{"formula": "spinel cobalt chromite", "xc": "r²SCAN+U", "rms displacement along one axis at 298 K (Co) [Å]": 0.066, "rms displacement along one axis at 298 K (Cr) [Å]": 0.055, "rms displacement along one axis at 298 K (O) [Å]": 0.065}
{"formula": "Ni4SnSe8", "sg": "F-43m", "xc": "r2SCAN", "net magnetic moment [μB per atom]": 0.0}